Calculated properties

Ti2NaO4 (space group No. 44); AM05 (remark: doubtful: it includes the strain energy of another functional's geometry); energy relative to the Pnma structure 69.02 meV/atom
IrGe (space group No. 186); vdW-DF-cx (remark: doubtful: it includes the strain energy of another functional's geometry); energy relative to the Pnma structure 702.5 meV/atom